Task: estimate the HSEsol result for tetragonal SrCaZrTiN$_4$ [P4mm].
Answer: conventional cell volume 118.2 Å³, number of formula units Z 1 and volume per atom 14.77 Å³

Task: estimate the SevenNet-l3i5 (machine-learned potential) result for rhombohedral ordered Na$_{0.6}$Li$_{0.4}$F [R$\bar{3}$m].
Answer: unit cell volume (hexagonal axes) 334.2 Å³ and number of atoms in the cell 30

Q: What does HSE06+D3 give for orthorhombic zinc thiogallate [Pnma]?
A: The cell volume V is 580.2 Å³, the number of formula units Z is 4 and the volume per atom is 20.72 Å³.

Task: estimate the r2SCAN+rVV10 result for monoclinic LiYO$_2$ [P2$_1$/c].
Answer: unit cell volume (Z = 4) 205.4 Å³ and volume per atom 12.84 Å³

Task: estimate the PET-OMat-S (machine-learned potential) result for ferberite (FeWO4) [P2/c].
Answer: unit-cell volume 142.0 Å³ and number of formula units Z 2

Task: estimate the r2SCAN+U+rVV10 result for CuMn2Cl6 [C2/m].
Answer: unit cell volume (Z = 2) 372.8 Å³

Task: estimate the r²SCAN result for Ca2YSe3 [P-3m1].
Answer: unit cell volume 150.8 Å³ and number of formula units Z 1

Task: estimate the GGA-PBE result for 2H-elemental silver.
Answer: unit cell volume (2 atoms) 35.74 Å³

Task: estimate the PET-OMat-S (machine-learned potential) result for Mn5Pt3Ni4 [Pm] (remark: not the ground state).
Answer: conventional cell volume 155.8 Å³, number of formula units Z 1 and volume per atom 12.98 Å³

Task: estimate the r2SCAN+rVV10 result for tetragonal Pd$_4$NiIn$_5$ [P4/mmm].
Answer: unit-cell volume 167.5 Å³, number of atoms in the cell 10 and volume per atom 16.75 Å³

Q: What does vdW-DF3-opt2 give for rhombohedral Sc$_2$SnTe$_4$ [R$\bar{3}$m]?
A: The unit-cell volume (hexagonal axes, Z = 3) is 636.9 Å³.

Q: What does GGA-PBEsol give for tetragonal Mn$_4$Fe$_4$Co [I4/mmm]?
A: The unit cell volume is 192.3 Å³ and the number of formula units Z is 2.